DFT results

compound & space group & system & theory & remark & result \\
\hline
Cs$_3$NaNp$_2$O$_9$ & P-3m1 & 237Np Mössbauer spectrum & r²SCAN & - & neptunium isomer shift referenced to NpAl$_2$ -76 mm/s; eQV_zz(Np) 47.19 mm/s; principal component of the electric field gradient at the neptunium site 24.1 ×10²¹ V/m²; neptunium electric field gradient (EFG) asymmetry parameter 0.00 \\
CaIrPdGe$_2$ & I-4m2 & - & r²SCAN & - & worst-axis ρ$_{0λ}$ 18.5 ×10⁻¹⁶ Ω m² \\
Ga$_2$AlPS$_3$ & Cm & - & r²SCAN & - & average distance from the S site to its first coordination shell 2.293 Å \\
tellurium-oxygen glass (33.3 at.% Te and 66.7 at.% O) & - & substitutional W impurity at the Te site (W$_\text{Te}$), mean of the individual site values & HSE & this method missed its lab check; a learned potential made the glass; only 3 of 6 sites gave a value & vertical defect level above E$_v$, charge state +2 to +1 3.68 eV; vertical CTL (+2 → +1) depth from the CBM 0.24 eV \\